First-principles data

| Formula | Method | Remark | Result |
|---|---|---|---|
| GaP with 10% GaAs, doped with 10^19.5 cm⁻³ Be, grown at 950 °C with anion share 0.5 | Our DFT code (r²SCAN) | - | log10 of the holes per cm³ 19.50; acceptor level 0.0373 eV; log10 of the solubility per cm³ 20.29; supersaturation -0.400 eV |
| Zn-doped GaP (10^18.5 cm⁻³) grown at 800 °C with an anion share of 1 | VASP (PBEsol) | - | log10 of the holes per cm³ 18.40; acceptor level 0.0404 eV; log10 of the solubility per cm³ 19.51; supersaturation -0.434 eV |
| Cd-doped GaSe (10^17.2 cm⁻³) grown at 900 °C with an anion share of 0.7 | Our DFT code (r²SCAN) | - | log10 of the holes per cm³ 16.89; log10 of the solubility per cm³ 18.47; supersaturation -0.430 eV |
| InP, doped with 10^19.25 cm⁻³ Mg, grown at 1000 °C with anion share 0.65 and 10^0 bar of hydrogen | VASP (PBEsol with hybrid band edges) | - | log10 of the holes per cm³ 18.35; log10 of the solubility per cm³ 19.32; supersaturation -0.0130 eV |
| gallium-doped Si–10% Ge alloy grown at 700 °C with a dopant concentration of 10^20.1 cm⁻³ | Our DFT code (r²SCAN) | - | log10 of the holes per cm³ 20.10; acceptor level 0.0367 eV; supersaturation 0.100 eV |
| Cu2O, doped with 10^17.6 cm⁻³ N, grown at 300 °C with anion share 1 and 10^0 bar of hydrogen, annealed at 300 °C | VASP (PBEsol with hybrid band edges) | hydrogen from H2 or its compound with the anion, whichever gives it the lower chemical potential | log10 of the holes per cm³ 16.86; log10 of the compensating charge per cm³ 17.3; supersaturation 1.13 eV |
| Na-doped CdTe (10^18 cm⁻³) grown at 600 °C with an anion share of 0.2 | VASP (PBEsol) | - | log10 of the holes per cm³ 13.29; supersaturation -0.336 eV |
| BP with 35% BAs, doped with 10^18.5 cm⁻³ Mg, grown at 700 °C with anion share 0 and 10^−1 bar of hydrogen, annealed at 600 °C | VASP (PBEsol with hybrid band edges) | - | log10 of the holes per cm³ 15.02; acceptor level 0.160 eV; log10 of the compensating charge per cm³ 18.02; supersaturation 3.39 eV |
| solid solution of 20 mol% GaAs in GaSb, Zn-doped at a level of 10^19 cm⁻³, after growth at 650 °C with anion share 0.3 | VASP (PBEsol with hybrid band edges) | - | log10 of the holes per cm³ 19.00; log10 of the compensating charge per cm³ 15.04; supersaturation -0.443 eV |
| Be-doped BP (10^19.05 cm⁻³) grown at 1100 °C with an anion share of 1 | VASP (PBEsol) | - | log10 of the holes per cm³ 18.97; acceptor level 0.0710 eV; log10 of the solubility per cm³ 18.76; supersaturation 0.112 eV |
| Nb-doped WSe2 (10^20.6 cm⁻³) grown at 1025 °C with an anion share of 0.6 | Our DFT code (r²SCAN) | - | log10 of the holes per cm³ 20.60; acceptor level 0.0823 eV; log10 of the solubility per cm³ 21.03; supersaturation -0.282 eV |
| 4H-SiC, doped with 10^19.3 cm⁻³ Al, grown at 1900 °C with anion share 1 | Our DFT code (r²SCAN) | - | log10 of the holes per cm³ 18.54; log10 of the compensating charge per cm³ 13.35; supersaturation -0.936 eV |
| solid solution of 45 mol% GaP in GaAs, Mg-doped at a level of 10^18.2 cm⁻³, after growth at 850 °C with anion share 0.5 | VASP (PBEsol with hybrid band edges) | - | log10 of the holes per cm³ 18.12; log10 of the compensating charge per cm³ 15.66; log10 of the solubility per cm³ 18.37; supersaturation -0.0737 eV |
| GaAs doped to 10^20.2 cm⁻³ with zinc, grown at 1000 °C in 10^−2 bar of hydrogen with the anion chemical potential a fraction 0.55 of the way from the anion-poor to the anion-rich limit, and subsequently annealed at 500 °C | HSE (33% exact exchange) defect energies in mass action | - | log10 of the holes per cm³ 20.19; log10 of the compensating charge per cm³ 18.25 |
| Li-doped CuI (10^18.5 cm⁻³) grown at 250 °C with an anion share of 0.6 | VASP (PBEsol with hybrid band edges) | - | log10 of the holes per cm³ 18.59; acceptor level 0.150 eV; log10 of the compensating charge per cm³ 17.28; supersaturation -0.288 eV |
| solid solution of 33 mol% AlSb in GaSb, Ge-doped at a level of 10^19.6 cm⁻³, after growth at 700 °C with anion share 0 | HSE (33% exact exchange) defect energies in mass action | - | log10 of the holes per cm³ 19.60; log10 of the solubility per cm³ 20.16; supersaturation -0.254 eV |
| B-doped Si with a doping level of 10^20.33 cm⁻³ and a growth temperature of 900 °C | VASP (PBEsol with hybrid band edges) | - | log10 of the holes per cm³ 20.33; acceptor level 0.0274 eV; log10 of the compensating charge per cm³ 14.03; supersaturation 0.476 eV |
| Be-doped AlSb (10^19.9 cm⁻³) grown at 900 °C with an anion share of 0.7 | VASP (PBEsol with hybrid band edges) | - | log10 of the holes per cm³ 19.89; supersaturation 0.210 eV |
| ZnTe with 1% CdTe, doped with 10^17.5 cm⁻³ As, grown at 950 °C with anion share 0.5 and 10^0 bar of hydrogen | Our DFT code (r²SCAN) | - | log10 of the holes per cm³ 18.45; log10 of the compensating charge per cm³ 12.02; supersaturation -1.04 eV |
| GaP, doped with 10^17.6 cm⁻³ Zn, grown at 900 °C with anion share 0.3 and 10^−2 bar of hydrogen, annealed at 500 °C | Our DFT code (r²SCAN) | - | log10 of the holes per cm³ 17.53; acceptor level 0.0431 eV; supersaturation -1.09 eV |
| GaP, doped with 10^19 cm⁻³ Be and 10^20.7 cm⁻³ Sb, grown at 1000 °C with anion share 0.58 | VASP (PBEsol) | - | log10 of the holes per cm³ 18.94; acceptor level 0.0392 eV; supersaturation 0.258 eV |
| Al-doped Si with a doping level of 10^19 cm⁻³ and a growth temperature of 800 °C | VASP (PBEsol with hybrid band edges) | - | log10 of the holes per cm³ 19.00; acceptor level 0.0327 eV; log10 of the compensating charge per cm³ 14.52; log10 of the solubility per cm³ 18.58; supersaturation 0.158 eV |
| Na-doped SnS (10^18.4 cm⁻³) grown at 300 °C with an anion share of 1 | HSE (33% exact exchange) defect energies in mass action | - | log10 of the holes per cm³ 18.44; supersaturation -0.138 eV |
| silicon grown at 750 °C under a hydrogen partial pressure of 10^0 bar with indium and tin concentrations of 10^16.1 and 10^20 cm⁻³ respectively | VASP (PBEsol with hybrid band edges) | - | log10 of the holes per cm³ 16.07; log10 of the compensating charge per cm³ 13.1; supersaturation 0.174 eV |
| GaAs, doped with 10^19 cm⁻³ Zn, grown at 850 °C with anion share 1 and 10^−1 bar of hydrogen, annealed at 450 °C | Our DFT code (r²SCAN) | - | log10 of the holes per cm³ 19.00; acceptor level 0.0222 eV; log10 of the solubility per cm³ 20.29; supersaturation -0.620 eV |
| diamond (C) containing 10^20.05 B atoms/cm³, synthesized in 10^−1 bar of hydrogen at 1700 °C and subsequently heat-treated at 600 °C | VASP (PBEsol) | hydrogen from H2 or its compound with the anion, whichever gives it the lower chemical potential | log10 of the holes per cm³ 19.57; supersaturation -0.261 eV |
| ZnTe doped to 10^16 cm⁻³ with lithium, grown at 560 °C in 10^−1 bar of hydrogen with the anion chemical potential a fraction 1 of the way from the anion-poor to the anion-rich limit, and subsequently annealed at 500 °C | VASP (PBEsol with hybrid band edges) | - | log10 of the holes per cm³ 16.29; log10 of the compensating charge per cm³ 13.37; supersaturation -0.745 eV |
| GaP doped to 10^19.3 cm⁻³ with beryllium, grown at 1000 °C in 10^−1 bar of hydrogen with the anion chemical potential a fraction 0.5 of the way from the anion-poor to the anion-rich limit, and subsequently annealed at 475 °C | VASP (PBEsol) | - | log10 of the holes per cm³ 19.30; supersaturation -0.600 eV |
| Ta-doped MoTe2 (10^18.5 cm⁻³) grown at 475 °C with an anion share of 0.6 | VASP (PBEsol with hybrid band edges) | - | log10 of the holes per cm³ 18.07; log10 of the solubility per cm³ 20.41; supersaturation -0.536 eV |
| Al-doped Ge with a doping level of 10^18.5 cm⁻³ and a growth temperature of 900 °C | Our DFT code (r²SCAN) | - | log10 of the holes per cm³ 18.56; acceptor level 0.00709 eV; log10 of the solubility per cm³ 20.84 |
| GaAs, doped with 10^17.3 cm⁻³ Be, grown at 900 °C with anion share 0.5 and 10^−1 bar of hydrogen, annealed at 725 °C | VASP (PBEsol) | - | log10 of the holes per cm³ 17.28; log10 of the solubility per cm³ 20.77; supersaturation -1.39 eV |
| solid solution of 33 mol% GaSb in AlSb, Zn-doped at a level of 10^19.9 cm⁻³, after growth at 520 °C with anion share 0.6 | VASP (PBEsol) | - | log10 of the holes per cm³ 19.90; acceptor level 0.0238 eV; log10 of the compensating charge per cm³ 13.73; supersaturation -0.200 eV |